Calculated properties

| Crystal | Symmetry | System | Method | Calculated band-gap energy [eV] | experimental value |
|---|---|---|---|---|---|
| MAX-phase niobium germanium carbide | - | - | TPSS | 0.0 | band gap = 0 eV (a metal, no gap) |
| cubic diamond (carbon) | - | [001]–[110] shear strain: +2.25% | HISS | 6.0 | unstrained C (diamond, Fd-3m): band gap = 5.4 eV (298 K) |
| Au-Cu-Sn compound Au₂Cu₇Sn₃ | P3m1 | - | DFT (r2SCAN) | 0.0 | - |
| Pt-Pd-Al compound Pt₈PdAl₂ | C2/m | (001) face, 17.8 Å slab | hybrid DFT (HSE06) | 0.0 | - |
| Cs3Rb2AuBiSb | R3m | - | DFT (LDA) | 0.8 | - |
| zinc telluride (ZnTe) | F-43m | uniaxial ε_[001] = +2.4%, ε⊥ = 0 | DFT-PBEsol | 1.1 | unstrained ZnTe (zincblende, F-43m): band gap = 2.3 eV |
| Y₃Mg₃PdCuAu | P-6 | - | DFT (r2SCAN) | 0.0 | - |
| Co5Si | Cmmm | - | optB88-vdW | 0.0 | - |